Within r2SCAN+D3(BJ), orthorhombic SiSe2 (-3% biaxial strain parallel to (001)) is found to have a lowest optical phonon at the zone centre (negative if imaginary) of 64.01 cm⁻¹.
CaZnO2 (Pnma) was studied in r²SCAN, where its energy above hull equals 34 meV/atom, its cohesive energy equals 4.70 eV/atom and its density equals 4.80 g/cm³.
Within r2SCAN+rVV10, a cubic ZrO2(110)/AlInP2(100) [zincblende (110)] stack is found to have a work of separation of 1.28 J/m², a shortest distance across of 1.72 Å and an interface dipole of -1.77 eV.
Within r2SCAN+rVV10, Y4SbTe7 (P-4m2) is found to have a states at the Fermi level per eV per atom of its element (Y 4d) of 0.073, a states at the Fermi level per eV per atom of its element (Sb 5s) of 0.024, a states at the Fermi level per eV per atom of its element (Sb 5p) of 0.32, a states at the Fermi level per eV per atom of its element (Te 5s) of 0.011 and a states at the Fermi level per eV per atom of its element (Te 5p) of 0.12.